triclinic Mg₂₃GeN₁₆ (space group No. 1) by r2SCANh -> net spin moment 0.0 Bohr magnetons per atom
hexagonal Fe₅Zr (space group No. 191) by DFT-r2SCAN -> net spin moment 1.9 Bohr magnetons per atom
hexagonal GaY₄C₂S (space group No. 187) by DFT-r2SCAN -> net spin moment 0.0 Bohr magnetons per atom
LaSn3 (space group R-3m) by DFT (LDA) -> net spin moment 0.0 Bohr magnetons per atom